AlScO₃ (Pnma)
functional: GGA-PBE
unit cell volume (Z = 4): 216.4 Å³
volume per atom: 10.82 Å³

ThMnSi (Pnma)
functional: r²SCAN
unit cell volume: 246.7 Å³
number of formula units Z: 4

CsPdSe (P2₁/c)
functional: r2SCANh
unit cell volume (12 atoms): 376.1 Å³
volume per atom: 31.34 Å³

hcp iron (P6₃/mmc)
functional: PET-OMAD-S (machine-learned potential)
unit cell volume (2 atoms): 19.63 Å³

Mn₃VO₄ (Cmmm)
functional: r2SCAN+U
unit cell volume: 171.7 Å³
number of formula units Z: 2

YAlCO (P63mc)
functional: OFR2
unit cell volume (Z = 2): 106.1 Å³

NbZrMo₄ (F4̄3m)
functional: MS2
unit cell volume (Z = 4): 421.1 Å³

Ni₃Pd₅Ag₂Cu₂In₄ (Cm)
functional: SevenNet-0 (machine-learned potential)
unit cell volume: 503.2 Å³
number of atoms in the cell: 32

scheelite lanthanum niobate
functional: r2SCAN+SOC
unit cell volume (24 atoms): 339.8 Å³
volume per atom: 14.16 Å³

potassium hexachloroniobate(IV) (K₂NbCl₆) (P2₁/c)
functional: r²SCAN
unit cell volume (Z = 2): 512.1 Å³

Hg2Cd4S3Se3 (P3m1)
functional: GGA-PBEsol
unit cell volume: 319.2 Å³
number of atoms in the cell: 12
volume per atom: 26.60 Å³

LuSe2S (Cmcm)
functional: r²SCAN
unit cell volume (Z = 4): 347.5 Å³
volume per atom: 21.72 Å³

Ce2LiCuO2S2 (P21/m)
functional: SevenNet-l3i5 (machine-learned potential)
unit cell volume: 265.1 Å³
number of formula units Z: 2

V₂NbFe (P4/mmm)
functional: MACE-MPA-0 (machine-learned potential)
unit cell volume (Z = 1): 56.18 Å³

Zn₆STe₅ (C222)
functional: GGA-PBEsol
unit cell volume: 630.6 Å³
number of formula units Z: 2
volume per atom: 26.28 Å³

InGa₂AlSb₄ (R3m)
functional: PET-OMAD-S (machine-learned potential)
unit cell volume (hexagonal axes): 724.0 Å³
number of formula units Z: 3
volume per atom: 30.17 Å³

YAgSn₂S₄ (P2/m)
functional: LDA
unit cell volume (Z = 1): 173.0 Å³

Si₄BC₄S (P3̄m1)
functional: r2SCAN+rVV10
unit cell volume (Z = 2): 221.8 Å³
volume per atom: 11.09 Å³

KHBr2 (R-3m)
functional: GGA-PBEsol
unit cell volume (hexagonal axes): 430.4 Å³
number of atoms in the cell: 12

YRhP (P2₁3)
functional: r²SCAN
unit cell volume (12 atoms): 227.6 Å³

geikielite (magnesium titanate) (R3̄)
functional: vdW-DF3-opt2
unit cell volume (hexagonal axes): 308.7 Å³
number of formula units Z: 6

BaZnAs₂O₇ (P2₁/c)
functional: r²SCAN
unit cell volume: 645.5 Å³
number of formula units Z: 4

CaZnSi₃O₈ (P1̄)
functional: HSE
unit cell volume: 342.2 Å³
number of formula units Z: 2

Sn₂GeSe₆ (P3̄1m)
functional: r2SCAN+rVV10
unit cell volume: 228.1 Å³
number of formula units Z: 1

zinc-blende InP (F-43m)
functional: HSE
unit cell volume (8 atoms): 205.8 Å³

Zr₃Cu₄Ge₂ (P6̄2m)
functional: PET-MAD-S 1.6 (machine-learned potential)
unit cell volume (9 atoms): 141.9 Å³

K₄ZrTe₃Se (Pnma)
functional: r²SCAN
unit cell volume (Z = 4): 1457 Å³

AuSn (P4/mmm)
functional: GGA-PBEsol
unit cell volume (2 atoms): 42.31 Å³
volume per atom: 21.16 Å³

Ni₃Cu (Pmmm)
functional: GGA-PBE
unit cell volume: 44.39 Å³
number of formula units Z: 1

Pd₂CuSn₄ (R3̄m)
functional: HSE
unit cell volume (hexagonal axes): 436.6 Å³
number of atoms in the cell: 21

Nb₃ZnN (Cmcm)
functional: r²SCAN
unit cell volume (Z = 4): 288.8 Å³

MnNi2 (Fd-3m)
functional: r2SCAN+rVV10
remark: not the ground state
unit cell volume (Z = 8): 285.7 Å³